Computed values

Calculations on a configurationally random alloy of Mo(S1−xSex)2 (x = 0.6285) (R3m, no. 160) with DFT-HSE06 yield a conduction band edge near k = (0.33, 0.34, 0.5) relative to the VBM of 1.50 eV and a conduction band edge near k = (0.33, 0.33, 0) relative to the VBM of 1.51 eV.

Calculations on Zr4N (Cmce, no. 64) with DFT-r2SCAN yield an average QTAIM atomic volume of Zr of 21.4 Å3 and an average QTAIM atomic volume of N of 12.0 Å3.

Calculations on VPt8 (I4/mmm, no. 139) with DFT-r2SCAN (remark: metallic, and in good metals electrons carry most of the heat) yield a bulk modulus divided by modulus of rigidity of 3.07, a longitudinal wave speed cL of 4.44 km/s, a shear-wave speed cs of 2.12 km/s, a Debye sound velocity vD of 2.38 km/s, a T_Debye of 288 K and a minimum phonon thermal conductivity of 0.79 W m-1 K-1.

With DFT-HSE06, we obtain for Ca3TbTi4O12 (Pm, no. 6) (remark: 4f moments left out) a maximum absolute local magnetic moment on Ti (atomic-sphere integration) of 0.19 μ_B.